Task: estimate the r²SCAN+rVV10 result for the (011) surface plane of In₃SbTe₂ (Immm, orthorhombic) (a half-occupied layer of In termination above Te, In and Sb).
Answer: work function 4.42 eV